According to r2SCAN, Nb substituting for Ta in TaMnIr2 (P4/mmm) (1 in 8) (remark: doubtful: it includes the strain energy of another functional's geometry) has a substitution energy E_sub of 0.20 eV.
At the r2SCAN+rVV10 level, a germanium-on-aluminum substitution (site 3 of 4) in ordered AlP₀.₅As₀.₅ (#146) (1/16 substitution) shows a substitution energy E_sub of 1.53 eV.
According to r2SCAN, Bi substituting for Si in Ni3Si (Pm-3m) (1 in 8) has a substitution energy E_sub of 3.26 eV.
According to r2SCAN+rVV10, Ga substituting for Si in LaAu6Si2 (P4/mmm) (1 in 8) has a substitution energy E_sub of -0.21 eV.
At the r2SCAN level, Ti substituting for Mo in A15 Mo3Ge (Pm-3n) (1 in 24) shows a substitution energy E_sub of -1.20 eV.
According to AM05, an indium-on-zinc substitution (site 2 of 4) in Hg₃Zn₄Te₇ (mercury zinc telluride) (#1) (1/8 substitution) (remark: doubtful: it includes the strain energy of another functional's geometry) has a substitution energy E_sub of 0.72 eV.
According to PBEsol, an iron-on-nickel substitution (next to 6 Co, 4 Cr and 2 Ni) in Cr-Co-Ni compound Cr₂Co₃Ni₃ (#47) (1/12 substitution) (remark: doubtful) has a substitution energy E_sub of -0.13 eV.
At the r2SCAN level, a lead-on-ruthenium substitution in WC-type RuB (1/18 substitution) shows a substitution energy E_sub of 6.24 eV.
According to BLYP, Zr substituting for Hf in Hf6O (R-3) (1 in 24) (remark: doubtful: it includes the strain energy of another functional's geometry) has a substitution energy E_sub of 0.00 eV.
At the r2SCAN level, a bismuth-on-titanium substitution (next to 3 C and 1 N) in Ti₈C₃N₂ (#12) (1/16 substitution) shows a substitution energy E_sub of 6.13 eV.
At the r2SCAN level, a gold-on-magnesium substitution in Mg-Sc-Zn-In compound MgScZnIn (#216) (1/8 substitution) shows a substitution energy E_sub of -0.11 eV.
According to LDA, Al substituting for Hg (3-fold site) in Cs2Hg3Sn2S8 (P-1) (1 in 6) (remark: doubtful: it includes the strain energy of another functional's geometry) has a substitution energy E_sub of -1.46 eV.
At the HSE06 level, a selenium-on-sulfur substitution in Cu₂ZnSiS₂Te₂ (#42) (1/8 substitution) (remark: doubtful: it includes the strain energy of another functional's geometry) shows a substitution energy E_sub of 0.15 eV.
At the HSE06 level, an indium-on-germanium substitution in BaSrGeSe₄ (#11) (1/4 substitution) (remark: doubtful: it includes the strain energy of another functional's geometry) shows a substitution energy E_sub of 0.69 eV.
According to PBEsol, a copper-on-iron substitution in ScFe₄P₂ (scandium iron phosphide) (#136) (1/16 substitution) has a substitution energy E_sub of 0.83 eV.
At the HSE06 level, a sulfur-on-oxygen substitution in Sc₃InO (scandium indium oxide) (#166) (1/7 substitution) (remark: doubtful: it includes the strain energy of another functional's geometry) shows a substitution energy E_sub of 2.67 eV.